Computed values

* V₅Mo₂ (#12): r2SCAN volume of the conventional unit cell 194.5 Å³, number of formula units Z 2, volume per atom 13.89 Å³
* rock-salt ZrC (Fm-3m): PBE volume of the conventional unit cell (8 atoms) 103.9 Å³
* Y₂Ni₃AsCl (#160): MACE-MPA-0 (machine-learned potential) volume of the conventional unit cell (hexagonal axes) 377.2 Å³, number of formula units Z 3, volume per atom 17.96 Å³
* MgHf₂C (#166): r2SCAN+SOC volume of the conventional unit cell (hexagonal axes, Z = 3) 215.8 Å³
* BaPb₂Ta₂O₈ (#160): HSE06 volume of the conventional unit cell (hexagonal axes) 675.7 Å³, number of formula units Z 3
* HfTiTaB6 (P6mm): r2SCAN volume of the conventional unit cell 82.35 Å³, number of formula units Z 1
* CsMoCl₃ (#15): r2SCAN+U volume of the conventional unit cell (20 atoms) 633.6 Å³
* MnGe2F6 (Ibam): r2SCAN+U volume of the conventional unit cell 568.1 Å³, number of formula units Z 4, volume per atom 15.78 Å³
* Ta3Ru (Fm-3m): vdW-DF-cx volume of the conventional unit cell 262.6 Å³, number of atoms in the cell 16
* AuInSnS₃ (#63): r2SCAN volume of the conventional unit cell (Z = 4) 556.6 Å³
* Sr2TiZrO6 (C2/m): rigid-ion Morse (force field) volume of the conventional unit cell 262.0 Å³, number of formula units Z 2
* O3-NaScO₂: r2SCAN volume of the conventional unit cell (hexagonal axes) 139.7 Å³, number of formula units Z 3, volume per atom 11.64 Å³
* Pb₃GeSn₂ (#44): SCAN volume of the conventional unit cell (12 atoms) 429.5 Å³, volume per atom 35.79 Å³
* Hg₃Se₂Te (#157): r2SCAN volume of the conventional unit cell (12 atoms) 379.6 Å³
* ZrAs₂O₇ (#4): r2SCAN volume of the conventional unit cell 329.8 Å³, number of formula units Z 2
* ordered Zn₀.₇₅Cd₀.₂₅As₂ (#21): PET-OMat-S (machine-learned potential) volume of the conventional unit cell 560.8 Å³, number of atoms in the cell 24